r2SCAN meta-GGA gives cubic CuAl2S4 in Fd-3m a volume of the conventional unit cell of 970.5 Å³, a number of atoms in the cell of 56 and a volume per atom of 17.33 Å³.

r2SCAN+rVV10 predicts that stannite copper cadmium germanium selenide has a cell volume of 364.0 Å³, a number of atoms in the cell of 16 and a volume per atom of 22.75 Å³.

optPBE-vdW gives monoclinic PtSSe in C2/m a unit-cell volume (Z = 4) of 270.6 Å³.

r2SCAN+rVV10 predicts that triclinic GaHfF7 in P-1 has a conventional cell volume (18 atoms) of 212.4 Å³.

r2SCAN meta-GGA predicts that half-Heusler HfPdSn has a unit-cell volume of 252.8 Å³ and a number of formula units Z of 4.

r2SCAN meta-GGA gives CaTa2O6 in Cmc21 a volume of the unit cell of 454.7 Å³, a number of formula units Z of 4 and a volume per atom of 12.63 Å³.

DFT (PBEsol) predicts that orthorhombic Hf2ZrTa3Fe6 in Cmmm has a unit cell volume (24 atoms) of 346.3 Å³ and a volume per atom of 14.43 Å³.

SevenNet-l3i5 (machine-learned potential) predicts that monoclinic BaMgTeSe in Pm has a volume of the unit cell of 259.1 Å³, a number of atoms in the cell of 8 and a volume per atom of 32.39 Å³.

PET-MAD-S 1.6 (machine-learned potential) gives rhombohedral Mg4Au3Ge in R-3m a unit cell volume (hexagonal axes) of 428.5 Å³ and a number of formula units Z of 3.

DFT (PBEsol) predicts that MgScInC in P-6m2 has a unit cell volume of 147.1 Å³, a number of formula units Z of 2 and a volume per atom of 18.39 Å³.

PET-OMAD-S (machine-learned potential) predicts that tetragonal Mg2AuAlTe4 in I-42m has a unit-cell volume (Z = 2) of 501.2 Å³.

rVV10 gives trigonal Pb2Al2Te5 in P-3m1 a cell volume (9 atoms) of 318.2 Å³.

DFT (PBE) gives trigonal NiCuIn in P3m1 a volume of the conventional unit cell (Z = 1) of 44.19 Å³.

r2SCAN meta-GGA predicts that rhombohedral Pd3Au2In2 in R-3m has a unit cell volume (hexagonal axes, 21 atoms) of 367.3 Å³.

r2SCAN meta-GGA gives MnFe2Pt9 in P4/mmm a cell volume (12 atoms) of 177.5 Å³ and a volume per atom of 14.79 Å³.

HSE06+D3 predicts that HfCl2 in R-3m has a unit cell volume (hexagonal axes, Z = 6) of 371.0 Å³.